{"formula": "NbMn2", "sg": "P63/mmc", "xc": "r²SCAN", "Nb spin magnetic moment ms [μB]": 0.01, "Mn spin magnetic moment ms [μB]": 2.98}